DFT results

## Rb2KReO4 (I-4)
HSE06 hybrid DFT results
calculated band gap Eg: 3.24 eV

## P63/mmc MoSe2(0001) on R-3c Ga2O3(0001)
r2SCAN+rVV10 results
ideal work of separation: 0.459 J/m²
shortest distance across the interface: 2.88 angstrom
interface dipole barrier: -0.769 eV

## Ca2OPo (P4/nmm, tetragonal)
GAM results
formation enthalpy: -1.77 eV per atom

## beryllium polonide (F-43m, cubic), (110) surface plane
r2SCAN+rVV10 results
surface ionization energy: 4.90 eV

## PbCo2As2O8 (R-3, rhombohedral)
r2SCAN+U shifted to the HSE06 gap results
energy at which direct absorption first reaches 1 per micrometre: 4.14 eV
calculated onset–gap separation (E_onset − E_gap): 0.28 eV
energy at which direct absorption first reaches 10 per micrometre: 5.11 eV
optical absorption coefficient for vertical transitions at a wavelength of 589 nm: 0.00 per μm
ideal solar cell efficiency η (thickness L = 0.5 μm, direct absorption): 0.0 %

## AlCu2YSr2O7 (Ima2, orthorhombic), evaluated at temperature T = 600 K
r2SCAN meta-GGA results
lattice thermal conductivity along the a axis: 1.2 W/(m·K)
lattice thermal conductivity along the b axis: 1.9 W/(m·K)
c-axis phonon thermal conductivity kph: 2.4 W/(m·K)

## VCrRbO3F3 (P3, trigonal)
r2SCAN+U results
formation enthalpy: -2.71 eV per atom

## PdMnP (P4/nmm, tetragonal)
DFT (PBEsol) results
net magnetization: 0.72 Bohr magnetons per atom